Computed values

Q: What does r2SCAN give for a neutral vacancy on the germanium sublattice in ordered TiGe0.25Si1.75 [P-1] (Ge-rich chemical potentials)?
A: The formation energy without structural relaxation is 1.15 eV and the change in total magnetic moment is 0.0 μ_B.

Task: estimate the r2SCAN result for a neutral B vacancy in YB12 [Fm-3m] (B-rich).
Answer: formation energy without structural relaxation 4.16 eV

Task: estimate the r²SCAN+rVV10 result for a neutral vacancy on the barium sublattice in BaSb2 [P21/m] (Ba-rich chemical potentials).
Answer: formation energy without structural relaxation 3.83 eV

Task: estimate the r2SCAN result for a neutral vacancy on the nickel sublattice in MgNiAl4 [Pmma] (Ni-rich chemical potentials).
Answer: formation energy without structural relaxation 2.32 eV and change in total magnetic moment 0.0 μ_B

Task: estimate the r2SCAN result for a neutral vacancy on the yttrium sublattice in BaYCuS3 [Cmcm] (Y-rich chemical potentials).
Answer: formation energy without structural relaxation 9.04 eV

Q: What does r2SCAN give for a neutral vacancy on the carbon sublattice in Hf2GaC [P63/mmc] (C-rich chemical potentials)?
A: The formation energy without structural relaxation is 3.81 eV.

Task: estimate the r2SCAN result for a neutral vacancy on the iron sublattice in NbFe6Ge6 [P6/mmm] (Fe-rich chemical potentials).
Answer: formation energy without structural relaxation 0.74 eV and change in total magnetic moment 4.4 μ_B

Q: What does r2SCAN give for a neutral vacancy on the tungsten sublattice in Nb3WIr4 [Pmmm] (W-rich chemical potentials)?
A: The formation energy without structural relaxation is 2.64 eV and the change in total magnetic moment is 0.0 μ_B.

Task: estimate the r2SCAN result for a neutral vacancy on the zinc sublattice in zinc silicate-III [Pnma] (Zn-rich chemical potentials).
Answer: formation energy without structural relaxation 7.63 eV and change in total magnetic moment 2 μ_B

Q: What does r2SCAN give for a neutral Mg vacancy in MgCd4O5 [I-4] (Mg-rich)?
A: The formation energy without structural relaxation is 9.73 eV and the change in total magnetic moment is 2 μ_B.

Q: What does r²SCAN+rVV10 give for a neutral vacancy on the sulfur sublattice in germanium(IV) sulfate [C2/c] (S-rich chemical potentials)?
A: The formation energy without structural relaxation is 12.87 eV and the change in total magnetic moment is 2 μ_B.

Q: What does r2SCAN give for a neutral Co vacancy in Co3GaC [Pm-3m] (Co-rich)?
A: The formation energy without structural relaxation is 1.18 eV and the change in total magnetic moment is -2.5 μ_B.